Computed values

Calculations on trigonal Zr15O2 (P-3) with PBEsol yield a theoretical density of 6.79 g/cm³ and a D(E_F) of 1.02 per eV per atom.

With LDA, we obtain for a neutral Ag vacancy in hexagonal Ag2O (P-3m1) (27-atom cell, O-rich) a formation enthalpy of 1.29 eV.

With r²SCAN, we obtain for tetragonal MgIrAl2 (P42/mnm) a root-mean-square band velocity at E_F of 2.68 10⁵ m/s.

Calculations on tetragonal MgAl2SiN4 (I-4) with r²SCAN yield a theoretical density of 3.22 g/cm³, an energy above the lowest-energy combination of other phases of 77 meV atom⁻¹ and a cohesive energy per atom of 5.51 eV per atom.

Calculations on Pt-covered Rh(111) strained by −2% at a temperature of 25 °C and a pressure of 1 Pa with RPBE (remark: counted from water less hydrogen) yield an O adsorbate energy of 2.13 eV.

With r²SCAN, we obtain for V3Tc4B3 (P63mc) a theoretical density of 8.51 g/cm³, an energy above the lowest-energy combination of other phases of 105 meV atom⁻¹, a cohesive energy per atom of 6.23 eV per atom and a D(E_F) of 0.81 per eV per atom.

Calculations on hexagonal CaAs (P-62m) with PBE yield an E_f of -1.09 eV per atom.

With PBE, we obtain for MoAg (Pmma) a lowest optical-branch frequency at the BZ center (negative for an imaginary mode) of -114.7 cm-1.